Simulation summary

Au3 Si2 Sr1 (space group C2/m)
functional: DFT (r2SCAN)
total DOS at the Fermi energy calculated with SOC: 0.36 per eV per atom

Au9 Pd2 Sr3 (space group Immm)
functional: DFT (r2SCAN)
total DOS at the Fermi energy calculated with SOC: 0.34 per eV per atom